Compound	Space group	Theory	Result
cubic RhIrV<sub>6</sub>	Pm-3	MACE-MPA-0 (machine-learned potential)	volume of the unit cell 107.3 Å³; number of formula units Z 1
monoclinic Si<sub>2</sub>AsNO	P2<sub>1</sub>	r²SCAN	cell volume (10 atoms) 155.5 Å³
tetragonal TiNBr	P4/nmm	r2SCAN+rVV10	unit cell volume (6 atoms) 124.9 Å³; volume per atom 20.82 Å³
tetragonal NiPtIr<sub>2</sub>	P4/mmm	r²SCAN	cell volume (4 atoms) 54.18 Å³
tetragonal AlMoTi<sub>2</sub>	P4/mmm	rev-vdW-DF2	unit cell volume (4 atoms) 63.66 Å³
TiSi	Cmmm	PW91	cell volume (4 atoms) 58.60 Å³
tetragonal Cu<sub>2</sub>BaO<sub>2</sub>	I4<sub>1</sub>/amd	SevenNet-0+D3(BJ) (machine-learned potential)	unit cell volume 327.9 Å³; number of atoms in the cell 20; volume per atom 16.39 Å³
rhombohedral Al<sub>2</sub>Ga<sub>2</sub>InSc<sub>3</sub>O<sub>12</sub>	R3	MACE-MPA-0+D3(BJ) (machine-learned potential)	volume of the conventional unit cell (hexagonal axes) 624.5 Å³; number of formula units Z 3; volume per atom 10.41 Å³
Tl3GdI6	C2	r²SCAN	unit cell volume (20 atoms) 964.2 Å³
AlB2-type NbB<sub>2</sub>	-	PET-MAD-S 1.6 (machine-learned potential)	unit-cell volume 27.97 Å³; number of atoms in the cell 3
monoclinic Ga<sub>3</sub>PtY<sub>2</sub>	Cm	PBEsol	conventional cell volume 232.1 Å³; number of formula units Z 2
monoclinic Bi<sub>2</sub>SbAsSe<sub>2</sub>Te<sub>4</sub>	Pm	LDA	conventional cell volume 294.5 Å³; number of formula units Z 1; volume per atom 29.45 Å³
Sr4Sb4Bi3P	I4mm	r²SCAN	volume of the unit cell 832.7 Å³; number of formula units Z 2
rhombohedral InTlZnO<sub>4</sub>	R3m	SevenNet-l3i5+D3(BJ) (machine-learned potential)	unit-cell volume (hexagonal axes) 292.9 Å³; number of atoms in the cell 21; volume per atom 13.95 Å³
orthorhombic Pt<sub>5</sub>Ni	Cmmm	r²SCAN	unit cell volume (12 atoms) 176.5 Å³
monoclinic Nb<sub>4</sub>SrBaO<sub>12</sub>	P2/m	r²SCAN	unit cell volume (18 atoms) 245.1 Å³; volume per atom 13.61 Å³